DFT results

Formula  Space group  Method  Result
Mg2Pd3Sn2  R3m, #160  PET-OMAD-S (machine-learned potential)  lowest optical phonon at the zone centre (negative if imaginary) 70.30 cm⁻¹
SrPtTe  P213, #198  r2SCAN+rVV10  shear modulus 16 GPa; Young's modulus 45 GPa